Simulation summary

| compound | space group | case | method | result |
|---|---|---|---|---|
| CaRhPdSn₂ | P4/nmm | - | r²SCAN | ΔE_hull 10 meV atom⁻¹; cohesive energy of the solid 4.32 eV per atom; DOS(EF) 0.36 per eV per atom; unrenormalized Sommerfeld coefficient γ0 4.30 mJ/(mol K²); mass per unit volume 7.45 g cm⁻³; formation energy with SOC -0.688 eV per atom |
| AgMnInTe₃ | Cm | - | r²SCAN+rVV10 | S_vib(50 K) 60.6 J/(mol K); S_vib(100 K) 128.4 J/(mol K); S_vib(200 K) 219.0 J/(mol K); S_vib(298 K) 276.0 J/(mol K); S_vib(600 K) 379.2 J/(mol K); S_vib(1000 K) 454.8 J/(mol K) |
| Ni₃PdIn₈ | Pm3̄m | - | PBEsol+DMFT | electronic specific heat coefficient 14.66 mJ/(mol K²) |
| Nb₄ZnGaC₂ | P6̄m2 | - | r²SCAN | ΔE_hull 45 meV atom⁻¹; cohesive energy of the solid 6.18 eV per atom; DOS(EF) 0.37 per eV per atom; unrenormalized Sommerfeld coefficient γ0 7.04 mJ/(mol K²); mass per unit volume 7.59 g cm⁻³ |
| BaRh₂In₅ | Immm | - | r²SCAN, harmonic | first phonon band gap edge ratio from r2SCAN (upper/lower, 1 when there is no gap) 1.23; r2SCAN zero-point vibrational energy 20.5 meV atom⁻¹; phonon entropy at 298 K calculated with r2SCAN 350.4 J/(mol K) |
| Mg11Cu4Zn9 | Cmmm | - | r²SCAN | ΔE_hull 96 meV atom⁻¹; cohesive energy of the solid 2.05 eV per atom; DOS(EF) 0.29 per eV per atom; unrenormalized Sommerfeld coefficient γ0 16.6 mJ/(mol K²); mass per unit volume 4.61 g cm⁻³ |
| Y₂Zn₄Al₃ | Cmce | - | r²SCAN | ΔE_hull 94 meV atom⁻¹; cohesive energy of the solid 3.14 eV per atom; DOS(EF) 0.47 per eV per atom; unrenormalized Sommerfeld coefficient γ0 9.90 mJ/(mol K²); mass per unit volume 5.22 g cm⁻³ |
| CaMg₂Pt | Pnma | - | r²SCAN | ΔE_hull 0.0 meV atom⁻¹; cohesive energy of the solid 3.48 eV per atom; DOS(EF) 0.52 per eV per atom; unrenormalized Sommerfeld coefficient γ0 4.96 mJ/(mol K²); mass per unit volume 5.29 g cm⁻³; formation energy with SOC -0.665 eV per atom |
| Ir2CuO6 | P42/mnm | (100) surface, 4.5 Å film | PBEsol+DMFT | electronic specific heat coefficient 16.200 mJ/(mol K²) |
| TiP-type HfAs | - | - | r²SCAN, harmonic | first phonon band gap edge ratio from r2SCAN (upper/lower, 1 when there is no gap) 1.17; r2SCAN zero-point vibrational energy 29.2 meV atom⁻¹; phonon entropy at 298 K calculated with r2SCAN 70.8 J/(mol K) |
| Sr₄NiCo₃ | Pmm2 | - | PBEsol+DMFT | electronic specific heat coefficient 95.92 mJ/(mol K²) |
| TiPdPtGa | I4̄m2 | - | r²SCAN | ΔE_hull 42 meV atom⁻¹; cohesive energy of the solid 5.12 eV per atom; DOS(EF) 0.31 per eV per atom; unrenormalized Sommerfeld coefficient γ0 2.92 mJ/(mol K²); mass per unit volume 11.66 g cm⁻³; formation energy with SOC -0.782 eV per atom |